Computed values

Ag2ClCsI2 (space group Cmcm, orthorhombic); r2SCAN+rVV10; Cs 5p electron count per atom (filled states): 6.0; normalized first moment of the occupied Cs 5p projected density of states about the VBM: -7.45 eV; Ag 4d electron count per atom (filled states): 9.9; normalized first moment of the occupied Ag 4d projected density of states about the VBM: -2.58 eV; I 5p electron count per atom (filled states): 5.5; normalized first moment of the occupied I 5p projected density of states about the VBM: -1.41 eV
MgTe/Cd0.875Hg0.125Te heterojunction on a (001) CdTe substrate; HSE06 + spin-orbit coupling; ΔE_c (second layer relative to the first layer): -1.196 eV; ΔE_v (first layer relative to the second layer): -0.726 eV; theoretical E_g(first layer): 2.935 eV; theoretical E_g(second layer): 1.013 eV
Mg2ZnN2 (space group I4/mmm); r2SCAN; volumetric mass density: 3.97 g/cc; decomposition energy (negative if stable): 62 meV/atom; cohesive energy per atom: 3.50 eV/atom
InGa2P3 (space group P-4m2), Ge substituting for Ga (site 2 of 2), 1 in 16; r2SCAN; theoretical largest E_g near the Fermi energy: 1.026 eV; theoretical electronic gap between occupied and empty levels: 0.000 eV
CoCu2Pt4 (space group Cmmm, orthorhombic); r2SCAN; reflectance at 450 nm: 63 %; reflectance at 550 nm: 67 %; reflectance at 633 nm: 69 %; reflectance at 650 nm: 69 %
As3Sb4Se (space group Pm, monoclinic); r2SCAN+rVV10; DOS at the Fermi level (SOC included): 0.35 per eV per atom
CuGa5Y2 (space group I4mm, tetragonal); r2SCAN; unscreened plasma energy of the conduction electrons: 3.90 eV; smallest principal Drude plasma energy ħω_p: 3.83 eV; lowest plasmon energy ħω_pl: 13.99 eV; −Re(ε)/Im(ε) at a wavelength of 633 nm: 0.22; opaque-surface solar absorptance α_sol: 35 %; visible light transmittance of a 10 nm film: 13 %
BIn3Zr5 (space group P63/mcm, hexagonal); r2SCAN; C11: 201 GPa; C12: 67.6 GPa; C13: 56.5 GPa; C33: 159 GPa; C44: 67.7 GPa
La2Ag4Zn3In (space group P-4m2); r2SCAN; mean La Bader volume: 24.0 Å³; mean Ag Bader volume: 23.3 Å³; mean Zn Bader volume: 17.9 Å³; mean In Bader volume: 23.0 Å³
F6KNb (space group P42/mcm, tetragonal); r2SCAN; energy separation between the two highest valence bands: 0.00 eV
Cu2GdGe2Lu (space group P3m1, trigonal); r2SCAN; mean Gd Bader volume: 17.7 Å³; mean Lu Bader volume: 14.5 Å³; mean Cu Bader volume: 16.3 Å³; mean Ge Bader volume: 23.2 Å³
Ba2TiO3(TeO3) (space group R3); r2SCAN; electron band mass: 1.90 m_e
CsGeIO6 (space group P312, trigonal); PBEsol; mean atomic volume: 16.8 A^3/atom
Ru3Mo3Al2 (space group R32); r2SCAN; mean atomic volume: 14.5 A^3/atom
beta1-Ni3Si, Mg_Si center, 1 in every 8 substituted; AM05; DOS within ~0.4 eV of E_F: 0.802 states/eV per atom
HfP2S6 (space group P42/m, tetragonal); r2SCAN; B/G: 1.74; longitudinal wave velocity: 3.73 km/s; shear-wave speed c_s: 2.13 km/s; mean sound velocity v_m: 2.37 km/s; Debye temperature: 243 K; minimum lattice thermal conductivity: 0.53 W/m·K
CaF6Zr (space group C2/m, monoclinic); PBEsol; minimum optical phonon frequency ω_min at the Γ point (imaginary modes negative): 29.38 cm^-1; direction-averaged optical dielectric constant: 1.987; directionally averaged long-wavelength refractive index: 1.410
sodium vanadium jarosite (H6NaO14S2V3); r2SCAN + spin-orbit coupling; magnetic polarization J (spin only): 0.27 T
CdS4Zn3 (space group P-43m, cubic), Al_Zn center; r2SCAN with HSE06 band edges; trap level E_t − E_v (0/+1): 2.90 eV; trap depth E_c − E_t (0/+1): 0.03 eV
CuMoO6Te (space group P21212, orthorhombic); r2SCAN+rVV10; local magnetic moment on Cu: 0.70 Bohr magnetons
SrV4O9 (space group P4/n); PBEsol+U; optical dielectric constant: 4.01; ε_ion: 3.62; refractive index (RI): 2.00; Δn: 0.055; reflectance in the transparent region below the gap: 0.111; electronic polarisability: 22.1 Å³ per formula unit
Ac2CaO6Tc (space group P21/c, monoclinic); r2SCAN; E_above_hull: 0.0 meV/atom; cohesive energy per atom: 6.32 eV/atom; volumetric mass density: 7.87 g/cc; spin-orbit-corrected formation energy per atom: -3.070 eV/atom
AlAsCdTe (space group R3m, rhombohedral); r2SCAN+rVV10; formation energy from the elements: -0.45 eV/atom
melt-quenched amorphous O0.6Sr0.2Ti0.2, Cu_i center, site-averaged; HSE06 (remark: this method failed its lab check; a learned potential made the glass; only 1 of 6 sites gave a value); effective correlation energy U for charge state +1: 1.72 eV; effective correlation energy U for charge state 0: -0.54 eV
FeHf2PdSb2 (space group I-42d, tetragonal); r2SCAN+rVV10; electron band mass: 0.90 m_e
AgO6SiTe(110) slab (space group C2/c, monoclinic), outermost layer Si, subsurface 2 O (out of TeO2), O, O, Te (out of TeO2) and Ag2O4, from the bulk band edges; r2SCAN; VBM depth below vacuum: 6.32 eV
Br3CaRb (space group Pnma, orthorhombic); r2SCAN; mean atomic volume: 34.0 A^3/atom
Ga2S4Sr (space group I422, tetragonal), at 300 kelvin; r2SCAN; κ_L,a: 1.9 W/m·K; LTC along the b-axis: 1.9 W/m·K; phonon thermal conductivity parallel to c: 7.1 W/m·K
BeHV (space group Cmcm, orthorhombic); r2SCAN; width of the energy range where the principal components of Re ε differ in sign: 0.00 eV; average imaginary part of the interband relative permittivity (800–2500 nm): 45
Mn4Sc2Si5 (space group Ibam, orthorhombic); r2SCAN; D(E_F): 0.34 per eV per atom
SrLa2Sn9 (space group P4/mmm); r2SCAN; Sr 4d projected DOS at the Fermi level (states/eV per Sr atom): 0.26; La 5d projected DOS at the Fermi level (states/eV per La atom): 0.46; La 4f projected DOS at the Fermi level (states/eV per La atom): 0.23; Sn 5s projected DOS at the Fermi level (states/eV per Sn atom): 0.076; Sn 5p projected DOS at the Fermi level (states/eV per Sn atom): 0.45
Ba4Bi3O12Sn (space group Im-3m, cubic); r2SCAN; formation energy from the elements: -2.08 eV/atom